First-principles data

Formula; Symmetry; Method; Result
triclinic Cd2Al6Se2S9; P1, triclinic; r2SCAN; total magnetic moment 0.00 μB/formula unit
hexagonal Nb2Te3; P63/mmc, hexagonal; r2SCAN+rVV10; net magnetic moment 0.00 μB per formula unit
rhombohedral AgBiO3; R-3c, rhombohedral; r2SCAN; net magnetic moment 0.00 μB/formula unit
tetragonal SiO2; P-4m2, tetragonal; r2SCAN; net magnetic moment 0.00 μB/formula unit